Computed values

Crystal; Space group; Method; Result
rhombohedral Ta3C2 (tantalum carbide); R-3c; DFT-HSE06; "unit-cell volume (hexagonal axes) 381.0 Å³; number of atoms in the cell 30"
trigonal B3As2Sb; P3m1; DFT-PBEsol; unit-cell volume (6 atoms) 90.40 Å³
orthorhombic CaSrNH; Imma; DFT-HSE06; unit-cell volume (Z = 8) 574.5 Å³
In2AlP2As; P3m1; DFT-PBE; unit-cell volume (Z = 1) 152.6 Å³
monoclinic TlInTe (thallium indium telluride); C2/m; DFT-r2SCAN; "unit-cell volume 407.1 Å³; number of atoms in the cell 12"
Hg5STe4; R3m; DFT-PBE; "unit-cell volume (hexagonal axes) 1053 Å³; number of atoms in the cell 30; volume per atom 35.09 Å³"
wurtzite LiI; -; r2SCAN+rVV10; unit-cell volume (4 atoms) 128.4 Å³
tetragonal Zr8CuRuRh2 intermetallic; I4/mmm; DFT-PBEsol; "unit-cell volume 447.4 Å³; number of atoms in the cell 24"
monoclinic FeTi2O5 (iron titanium oxide); C2/c; r2SCAN+U; "unit-cell volume (32 atoms) 345.3 Å³; volume per atom 10.79 Å³"
rhombohedral GdNi12B6 (gadolinium nickel boride); R-3m; DFT-r2SCAN; "unit-cell volume (hexagonal axes, 57 atoms) 564.3 Å³; volume per atom 9.900 Å³"
Sr2Rh3Pb2; R-3m; DFT-r2SCAN; unit-cell volume (hexagonal axes, 21 atoms) 476.3 Å³
NaRhS2; R3m; BEEF-vdW; "unit-cell volume (hexagonal axes) 220.8 Å³; number of atoms in the cell 12"